Within r2SCAN, NaMgSc(CN2)F4 (space group Pnma) is found to have a total magnetic moment per formula unit of 0.00 μB.
WVSSe$_3$ (space group P3m1, No. 156) was studied in PBE+D3(BJ) (remark: another spin order may be lower), where its total spin moment equals 0.88 μB per formula unit.
Within HSE06+D3, Mg$_5$TeSe$_3$S (space group R3m, No. 160) is found to have a magnetic moment of 0.00 μB/formula unit.
CsTiF3 (space group P-6m2) was studied in r2SCAN, where its magnetic moment equals 0.00 μB/formula unit.
Within HSEsol, In$_4$Te$_3$ (space group Pnnm, No. 58) is found to have a magnetic moment of 0.00 μB/formula unit.
Al$_2$Ir$_2$CoHf$_2$Mg (space group P-4m2, No. 115) was studied in r2SCAN, where its magnetic moment equals 0.00 μB/formula unit.
Within HSE06, HgMgNi$_4$Fe$_2$N$_2$ (space group I4/mmm, No. 139) (remark: another spin order may be lower) is found to have a net magnetic moment per formula unit of 4.25 μB.
VMnTlCl$_6$ (space group P312, No. 149) was studied in r2SCAN (remark: another spin order may be lower), where its magnetic moment per formula unit equals 7.00 μB.
Within r²SCAN+rVV10, TiCdTl$_2$Te$_4$ (space group I-42m, No. 121) is found to have a net moment of 0.00 μB/formula unit.
Within PBEsol+SOC, UAsSb (space group P4/nmm, No. 129) is found to have a total spin moment of 0.00 μB/formula unit.
Within r2SCAN, SnHf$_2$ (space group C2/m, No. 12) is found to have a magnetic moment of 0.00 μB per formula unit.
Within r2SCAN, monoclinic LiVO3 (space group C2/c) is found to have a total magnetic moment of 0.00 μB/formula unit.